{"compound": "BiMnSe2Br", "space_group": "Pnma", "method": "r2SCAN+rVV10", "CV,m at 50 K [J/(mol K)]": 58.5, "CV,m at 100 K [J/(mol K)]": 97.5, "CV,m at 200 K [J/(mol K)]": 116.5, "CV,m at 298 K [J/(mol K)]": 121.0, "CV,m at 600 K [J/(mol K)]": 124.0, "CV,m at 1000 K [J/(mol K)]": 124.5}
{"compound": "NaPr2OsO6", "space_group": "P2_1/c, #14", "method": "r2SCAN", "CV,m at 50 K [J/(mol K)]": 37, "CV,m at 100 K [J/(mol K)]": 89, "CV,m at 200 K [J/(mol K)]": 163, "CV,m at 298 K [J/(mol K)]": 199, "CV,m at 600 K [J/(mol K)]": 234, "CV,m at 1000 K [J/(mol K)]": 244}
{"compound": "CaAl4O7", "space_group": "C2/c", "method": "r2SCAN", "CV,m at 50 K [J/(mol K)]": 16, "CV,m at 100 K [J/(mol K)]": 62, "CV,m at 200 K [J/(mol K)]": 146, "CV,m at 298 K [J/(mol K)]": 199, "CV,m at 600 K [J/(mol K)]": 265, "CV,m at 1000 K [J/(mol K)]": 286, "measured": "heat capacity = 199.6 J/(mol K) (298 K)"}
{"compound": "AgCuZnSiTe4", "space_group": "I-4, #82", "method": "r2SCAN+rVV10", "CV,m at 50 K [J/(mol K)]": 85.6, "CV,m at 100 K [J/(mol K)]": 143.2, "CV,m at 200 K [J/(mol K)]": 180.0, "CV,m at 298 K [J/(mol K)]": 189.6, "CV,m at 600 K [J/(mol K)]": 196.8, "CV,m at 1000 K [J/(mol K)]": 198.4}
{"compound": "NbFe6Ge6", "space_group": "P6/mmm, #191", "method": "r2SCAN", "CV,m at 50 K [J/(mol K)]": 61, "CV,m at 100 K [J/(mol K)]": 181, "CV,m at 200 K [J/(mol K)]": 274, "CV,m at 298 K [J/(mol K)]": 300, "CV,m at 600 K [J/(mol K)]": 318, "CV,m at 1000 K [J/(mol K)]": 322}
{"compound": "KPt2Se3", "space_group": "R-3m", "method": "r2SCAN+rVV10", "CV,m at 50 K [J/(mol K)]": 52.2, "CV,m at 100 K [J/(mol K)]": 102.0, "CV,m at 200 K [J/(mol K)]": 134.4, "CV,m at 298 K [J/(mol K)]": 142.2, "CV,m at 600 K [J/(mol K)]": 147.6, "CV,m at 1000 K [J/(mol K)]": 148.8}
{"compound": "Fe2VGa", "space_group": "Fm-3m, #225", "method": "r2SCAN", "CV,m at 50 K [J/(mol K)]": 12.8, "CV,m at 100 K [J/(mol K)]": 48.4, "CV,m at 200 K [J/(mol K)]": 81.2, "CV,m at 298 K [J/(mol K)]": 90.8, "CV,m at 600 K [J/(mol K)]": 97.6, "CV,m at 1000 K [J/(mol K)]": 98.8}
{"compound": "Sc2Ni", "space_group": "Fd-3m, #227", "method": "r2SCAN", "CV,m at 50 K [J/(mol K)]": 21.3, "CV,m at 100 K [J/(mol K)]": 47.4, "CV,m at 200 K [J/(mol K)]": 65.7, "CV,m at 298 K [J/(mol K)]": 70.5, "CV,m at 600 K [J/(mol K)]": 73.8, "CV,m at 1000 K [J/(mol K)]": 74.4}
{"compound": "molybdenum dioxide (MoO2)", "space_group": "R3m, #160", "method": "r2SCAN+U+rVV10", "CV,m at 50 K [J/(mol K)]": 3.9, "CV,m at 100 K [J/(mol K)]": 12.6, "CV,m at 200 K [J/(mol K)]": 35.1, "CV,m at 298 K [J/(mol K)]": 50.4, "CV,m at 600 K [J/(mol K)]": 67.2, "CV,m at 1000 K [J/(mol K)]": 72.0, "measured": "MoO2 (P21/c): heat capacity = 55.98 J/(mol K) (298 K)"}
{"compound": "Ca2PI", "space_group": "R-3m, #166", "method": "r2SCAN+rVV10", "CV,m at 50 K [J/(mol K)]": 33.2, "CV,m at 100 K [J/(mol K)]": 64.8, "CV,m at 200 K [J/(mol K)]": 87.6, "CV,m at 298 K [J/(mol K)]": 94.0, "CV,m at 600 K [J/(mol K)]": 98.4, "CV,m at 1000 K [J/(mol K)]": 99.2}
{"compound": "Cu3(PO4)F3", "space_group": "R3, #146", "method": "r2SCAN", "CV,m at 50 K [J/(mol K)]": 52, "CV,m at 100 K [J/(mol K)]": 103, "CV,m at 200 K [J/(mol K)]": 168, "CV,m at 298 K [J/(mol K)]": 205, "CV,m at 600 K [J/(mol K)]": 250, "CV,m at 1000 K [J/(mol K)]": 264}
{"compound": "orthorhombic zinc silicon nitride (ZnSiN2)", "method": "r2SCAN", "CV,m at 50 K [J/(mol K)]": 6.0, "CV,m at 100 K [J/(mol K)]": 20.4, "CV,m at 200 K [J/(mol K)]": 44.8, "CV,m at 298 K [J/(mol K)]": 62.8, "CV,m at 600 K [J/(mol K)]": 86.4, "CV,m at 1000 K [J/(mol K)]": 94.4}